Calculated properties

At the r²SCAN level, orthorhombic Na3Ba7Pt2 in #65 shows an elastic shear modulus of 8 GPa and an E-modulus of 21 GPa.